Simulation summary

vdW-DF-C09 gives Nb₄Hf₃N₇ (C2/m) a cell volume of 310.3 Å³ and a number of formula units Z of 2. PET-MAD-S 1.6 (machine-learned potential) gives InGaAl2N4 (Pm) a conventional cell volume of 94.84 Å³ and a number of formula units Z of 1.